Calculated properties

Q: What does DFT (r2SCAN) give for thortveitite-type V₂Cd₂O₇ (remark: doubtful: two programs disagree under PBEsol)?
A: The direction-averaged CLTE at 300 K is 3.601 10⁻⁶/K.